We ran r²SCAN on ScNaTe2 (P-3m1, trigonal) and found that its crystal density is 4.61 g/cm^3, its energy above the convex hull of competing phases is -88 meV per atom and its cohesive energy (E_coh) is 3.82 eV per atom. We ran r2SCAN+rVV10 on W7V (Im-3m, cubic) and found that its crystal density is 17.93 g/cm^3, its energy above the convex hull of competing phases is -2 meV per atom, its cohesive energy (E_coh) is 8.02 eV per atom and its DOS at the Fermi level is 0.38 per eV per atom.